1. GeIn2NiO6 (space group R3): r2SCAN+U and HSE06 (remark: signs depend on the cell's orientation) piezoelectric strain coefficient (d11) -0.6 pC/N, piezoelectric strain coefficient (d14) 1.6 pC/N, piezoelectric strain coefficient (d15) -2.5 pC/N, piezoelectric strain coefficient (d22) 0.2 pC/N, piezoelectric strain coefficient (d31) 0.6 pC/N, piezoelectric strain coefficient (d33) -8.1 pC/N
2. Ag2AlGaS4 (space group I-4): DFT (r2SCAN) (remark: signs depend on the cell's orientation) piezoelectric strain coefficient (d14) 13.7 pC/N, piezoelectric strain coefficient (d15) 0.5 pC/N, piezoelectric strain coefficient (d31) 0.1 pC/N, piezoelectric strain coefficient (d36) 4.5 pC/N
3. CdSiN2 (space group I-42d): DFT (r2SCAN) (remark: signs depend on the cell's orientation) piezoelectric strain coefficient (d14) 4.3 pC/N, piezoelectric strain coefficient (d36) 4.6 pC/N
4. ordered Mg0.5Cd0.5Se (space group P-4m2): r2SCAN+rVV10 and r2SCAN (remark: signs depend on the cell's orientation) piezoelectric strain coefficient (d15) -9.8 pC/N, piezoelectric strain coefficient (d31) -5.4 pC/N
5. O7ReTb3 (space group Amm2): r2SCAN and HSE06 (remark: signs depend on the cell's orientation) piezoelectric strain coefficient (d15) 2.4 pC/N, piezoelectric strain coefficient (d24) -9.0 pC/N, piezoelectric strain coefficient (d31) 3.6 pC/N, piezoelectric strain coefficient (d32) 1.6 pC/N, piezoelectric strain coefficient (d33) -13.7 pC/N
6. ordered Mg0.5Zn0.5O (space group P3m1): DFT (r2SCAN) (remark: signs depend on the cell's orientation) piezoelectric strain coefficient (d15) -52.0 pC/N, piezoelectric strain coefficient (d22) 24.0 pC/N, piezoelectric strain coefficient (d31) -4.1 pC/N, piezoelectric strain coefficient (d33) 2.4 pC/N
7. AgCuAl2O4 (space group P-6m2): DFT (r2SCAN) (remark: signs depend on the cell's orientation) piezoelectric strain coefficient (d22) 0.1 pC/N
8. BiIrZr (space group F-43m): DFT (r2SCAN) (remark: signs depend on the cell's orientation) piezoelectric strain coefficient (d14) -7.7 pC/N